Computed values

| crystal | symmetry | case | functional | WF [eV] |
|---|---|---|---|---|
| hexagonal Al3Cu2PtZr3(10-10) | P-62m | 17.0 Å film | r²SCAN | 3.26 |